Simulation summary

* 1T-VS2 (space group P-3m1): r2SCAN+D3(BJ) unit cell volume 52.10 Å³, number of atoms in the cell 3
* Sc4BiSbS2 (space group C2/c): vdW-DF3-opt2 volume of the conventional unit cell (Z = 4) 695.6 Å³, volume per atom 21.74 Å³
* Li2Cr2CS (space group P4mm): MACE-MPA-0 (machine-learned potential) unit cell volume 77.24 Å³, number of formula units Z 1
* Ag3Li (space group P63/mmc): DFT (PBEsol) cell volume V (8 atoms) 128.3 Å³